Computed values

DFT-r2SCAN run on intermetallic TiCu3Zn (space group Cmcm, No. 63) finished: abs(CQ) for Zn = 3.14 MHz, highest-frequency Zn NQR line = 0.920 MHz